Computed values

When PuCrH8 [P4/nnc, No. 126] is calculated with r2SCAN, the volume of the unit cell is 148.6 Å³ and the number of atoms in the cell is 20.
When TlGaF4 [P4/mmm, No. 123] is calculated with HSE06 (remark: doubtful: two programs disagree under PBEsol), the volume of the unit cell is 95.11 Å³ and the number of formula units Z is 1.
When TiPtCu2 [P4/mmm, No. 123] is calculated with PBEsol, the volume of the unit cell is 53.69 Å³ and the number of atoms in the cell is 4.
When HfSi2O6 [C222, No. 21] is calculated with LDA, the volume of the unit cell is 296.5 Å³, the number of atoms in the cell is 18 and the volume per atom is 16.47 Å³.
When Cs2RuI6 [Fm-3m] is calculated with MACE-MPA-0 (machine-learned potential), the volume of the unit cell (Z = 4) is 1601 Å³ and the volume per atom is 44.47 Å³.
When NbNF [Pmn21, No. 31] is calculated with PBEsol, the volume of the unit cell is 75.37 Å³, the number of atoms in the cell is 6 and the volume per atom is 12.56 Å³.
When SnAs3 [Pmm2, No. 25] is calculated with MACE-MPA-0 (machine-learned potential) (remark: doubtful: it relaxed to a cell whose proportions differ from the given one's by over 8%), the volume of the unit cell is 95.62 Å³, the number of formula units Z is 1 and the volume per atom is 23.90 Å³.
We ran r2SCAN on FeSi-type RuSi and found that its volume of the unit cell is 104.1 Å³, its number of atoms in the cell is 8 and its volume per atom is 13.02 Å³.
We ran PET-MAD-S 1.6 (machine-learned potential) on CaPbAl4Se8 [P422] and found that its volume of the unit cell (Z = 1) is 362.7 Å³.
When K [Im-3m] is calculated with LDA, the volume of the unit cell is 116.9 Å³ and the number of atoms in the cell is 2.
When Cd3Mg2SSe4 [R3m] is calculated with HISS, the volume of the unit cell (hexagonal axes) is 805.5 Å³ and the number of formula units Z is 3.
When KInZrF6 [P-31c, No. 163] is calculated with r2SCAN, the volume of the unit cell is 340.9 Å³, the number of formula units Z is 2 and the volume per atom is 18.94 Å³.